DFT results

- BaPrFe2Si6 (space group No. 99): r²SCAN unit cell volume (10 atoms) 178.3 Å³
- Be5Se2Te3 (space group No. 119): LDA unit cell volume 387.4 Å³, number of atoms in the cell 20
- fluorite-type CoSi2 (space group Fm-3m): r²SCAN unit cell volume (Z = 4) 150.1 Å³
- Zn3BN3 (space group P4/mmm): OFR2 unit cell volume 72.48 Å³, number of formula units Z 1
- Mo4Co2C (space group No. 227): r²SCAN unit cell volume (Z = 16) 1421 Å³
- In2ScAlN4 (space group No. 156): GGA-PBE unit cell volume 114.6 Å³, number of formula units Z 1
- KSePS (space group Cc): PBE0 unit cell volume 484.0 Å³, number of formula units Z 4
- ordered scheelite-type bismuth iron molybdate: GGA-PBE unit cell volume (72 atoms) 1034 Å³
- InTiSbO6 (space group P42nm): HSE unit cell volume 207.4 Å³, number of atoms in the cell 18
- TiRuRhSb (space group No. 119): r²SCAN unit cell volume 123.8 Å³, number of formula units Z 2
- Sn4SbAs2 (space group No. 42): GGA-PBEsol unit cell volume (Z = 4) 826.4 Å³
- NiCuAl3 (space group P-3m1): GGA-PBE unit cell volume (10 atoms) 143.9 Å³, volume per atom 14.39 Å³
- Cu5V2O8 (space group No. 2): r2SCANh unit cell volume 189.1 Å³, number of atoms in the cell 15
- La3CePt16In4 (space group P-43m): r2SCAN+rVV10 unit cell volume (24 atoms) 447.1 Å³
- A-type Y2O3 (space group P-3m1): GGA-PBE unit cell volume 68.78 Å³, number of atoms in the cell 5
- SiGe (space group No. 40): GGA-PBE unit cell volume 353.5 Å³, number of atoms in the cell 16
- NaAlSi6O(CN2)4N6 (space group P21): PBE0 unit cell volume (54 atoms) 727.9 Å³
- TiCoCu (space group No. 63): GGA-PBEsol unit cell volume 146.1 Å³, number of formula units Z 4
- In5P2Sb3 (space group Imm2): r2SCAN+D4 unit cell volume (20 atoms) 615.1 Å³, volume per atom 30.75 Å³
- Sb2Se2Te (space group R3m): LDA unit cell volume (hexagonal axes) 411.6 Å³, number of atoms in the cell 15
- Sr2Zn3Ge5 (space group P-4m2): PET-MAD-S 1.6 (machine-learned potential) unit cell volume (Z = 1) 211.0 Å³
- NaCl-type barium monosulfide: rSCAN unit cell volume (Z = 4) 267.5 Å³, volume per atom 33.44 Å³
- (NH4)2TiF6 (ammonium hexafluorotitanate(IV)) (space group No. 164): r2SCAN+rVV10 unit cell volume 135.2 Å³, number of atoms in the cell 17
- K2GeCl6 (space group No. 87): HSEsol unit cell volume 460.1 Å³, number of formula units Z 2
- Pd3Zn3SnGe (space group Pm): GGA-PBEsol unit cell volume (Z = 1) 122.1 Å³, volume per atom 15.27 Å³
- V2Au (space group No. 12): r²SCAN unit cell volume 175.7 Å³, number of atoms in the cell 12
- Hf2Ir3Pt3B2 (space group No. 99): GGA-PBE unit cell volume (10 atoms) 150.4 Å³, volume per atom 15.04 Å³
- CdGaAsS (space group No. 160): r²SCAN unit cell volume (hexagonal axes, 12 atoms) 287.0 Å³
- CaLaPt (space group P4/mmm): r²SCAN unit cell volume (Z = 1) 99.87 Å³
- YNiGe2 (space group No. 63): r²SCAN unit cell volume 281.4 Å³, number of atoms in the cell 16
- TiTaMo (space group No. 74): PET-OMAD-S (machine-learned potential) unit cell volume (12 atoms) 197.4 Å³
- CoMg2 (space group No. 164): EAM (force field) unit cell volume (3 atoms) 54.97 Å³, volume per atom 18.32 Å³